Simulation summary

Fe₂Ge₂Sr (C2/m) was studied in r²SCAN, where its unit cell volume equals 186.6 Å³ and its number of atoms in the cell equals 10. CSi (I2₁2₁2₁) was studied in Tersoff (force field) (remark: doubtful: it relaxed to a cell whose proportions differ from the given one's by over 8%), where its unit cell volume equals 179.0 Å³ and its number of atoms in the cell equals 16. AsReS (Pmn2₁) was studied in r²SCAN, where its unit cell volume (6 atoms) equals 98.46 Å³. Within vdW-DF3-opt1, Ag₂LiNbS₃Se (Cm) is found to have a unit cell volume of 423.1 Å³ and a number of formula units Z of 2. Br₅NaSn₂ (P2₁/m) was studied in r2SCAN+rVV10, where its unit cell volume (16 atoms) equals 521.4 Å³. C₅Nb₂Si₂Ti (R3m) was studied in r²SCAN, where its unit cell volume (hexagonal axes) equals 374.5 Å³ and its number of atoms in the cell equals 30. Hf2TaMn3 (P-3m1) was studied in r²SCAN, where its unit cell volume equals 90.66 Å³, its number of formula units Z equals 1 and its volume per atom equals 15.11 Å³. Within r2SCAN+U, double perovskite CoLu₂MnO₆ is found to have a unit cell volume of 213.2 Å³ and a number of formula units Z of 2. Within EAM (force field), Pd5Au (Cmmm) is found to have a unit cell volume (Z = 2) of 181.1 Å³. As₂Ge₄K₄PSb (Cm) was studied in PBEsol, where its unit cell volume equals 657.0 Å³, its number of formula units Z equals 2 and its volume per atom equals 27.38 Å³. InSiTe3 (P-31m) was studied in SevenNet-l3i5+D3(BJ) (machine-learned potential), where its unit cell volume (Z = 2) equals 307.3 Å³. Ca₂MgS₃ (Immm) was studied in r2SCAN+D3(BJ), where its unit cell volume equals 251.0 Å³ and its number of atoms in the cell equals 12. Within r2SCAN+rVV10, NiSc₄Te (Pnma) is found to have a unit cell volume of 499.9 Å³ and a number of formula units Z of 4. Within r²SCAN, AlB₂P₂Sb (P3m1) is found to have a unit cell volume (6 atoms) of 100.9 Å³. Within PBE+D3, anti-CdCl2-type Cs₂O (R3̄m) is found to have a unit cell volume (hexagonal axes, 9 atoms) of 317.9 Å³. Ag3Al5 (Amm2) was studied in EAM (force field), where its unit cell volume equals 266.7 Å³ and its number of formula units Z equals 2. Within PBEsol, ZnInAsTe (R3m) is found to have a unit cell volume (hexagonal axes) of 338.0 Å³ and a number of formula units Z of 3. AsF₅Na₂ (I4mm) was studied in PBEsol, where its unit cell volume equals 220.0 Å³ and its number of atoms in the cell equals 16. Within r²SCAN, Cu₂ILa₂ (P6̄m2) is found to have a unit cell volume of 138.3 Å³ and a number of atoms in the cell of 5. Within r²SCAN, HfN₄Ti₂W (Pmm2) is found to have a unit cell volume (Z = 1) of 80.94 Å³ and a volume per atom of 10.12 Å³. Within SevenNet-0 (machine-learned potential), ordered Hf₀.₅Zr₀.₂₅Ti₀.₂₅N (Pmm2) is found to have a unit cell volume of 91.27 Å³ and a number of atoms in the cell of 8. Within MACE-MPA-0 (machine-learned potential), In₇Ni₄Sn (P4̄3m) is found to have a unit cell volume of 243.0 Å³ and a number of formula units Z of 1. YInN2 (R-3m) was studied in MACE-MPA-0 (machine-learned potential), where its unit cell volume (hexagonal axes, Z = 3) equals 166.6 Å³. Within WC, ordered Ga₀.₇₅Al₀.₂₅P₀.₇₅Sb₀.₂₅ (P3m1) is found to have a unit cell volume of 177.4 Å³ and a number of atoms in the cell of 8. AsNb₂O₁₀Ta (Pm) was studied in PET-OMAD-S (machine-learned potential), where its unit cell volume equals 186.7 Å³, its number of formula units Z equals 1 and its volume per atom equals 13.33 Å³. Within r²SCAN, D022 Al₃V is found to have a unit cell volume of 115.3 Å³, a number of formula units Z of 2 and a volume per atom of 14.41 Å³. CoCu3 (Cmmm) was studied in LDA, where its unit cell volume equals 85.10 Å³ and its number of formula units Z equals 2. Within r2SCAN+D3, grossular (Al₂Ca₃O₁₂Si₃) is found to have a unit cell volume of 1646 Å³ and a number of atoms in the cell of 160. Within PBE, As₄IKO₆ (P6/mmm) is found to have a unit cell volume of 239.5 Å³, a number of atoms in the cell of 12 and a volume per atom of 19.96 Å³. AsCu3 (Pm-3m) was studied in r²SCAN, where its unit cell volume equals 51.42 Å³ and its number of formula units Z equals 1. Within PBE, cubic OSZr is found to have a unit cell volume of 189.6 Å³ and a number of formula units Z of 4. AgBaS₃Y (Cmcm) was studied in PBE, where its unit cell volume (24 atoms) equals 590.9 Å³.